Calculated properties

Task: estimate the HSE06 result for HfZrGa (space group P63/mmc, no. 194).
Answer: unit-cell volume (Z = 2) 118.1 Å³

Q: What does r²SCAN+rVV10 give for LiAgPo (space group F-43m)?
A: The unit-cell volume is 307.7 Å³ and the number of formula units Z is 4.

Q: What does PBEsol give for FrMnBi (space group P4/nmm, no. 129)?
A: The unit-cell volume is 210.2 Å³ and the number of atoms in the cell is 6.

Task: estimate the PET-OMAD-S (machine-learned potential) result for Cs2ZrBr5Cl (space group Cm, no. 8).
Answer: unit-cell volume 610.9 Å³, number of formula units Z 2 and volume per atom 33.94 Å³